Calculations on Cu5Si (P-62m) with r2SCAN meta-GGA yield a product λ⟨ω²⟩ of EPC constant and mean square phonon frequency in r2SCAN, with any SOC correction of 156 meV² and a logarithmic average phonon frequency ω_log in r2SCAN, including any spin-orbit correction of 16.9 meV.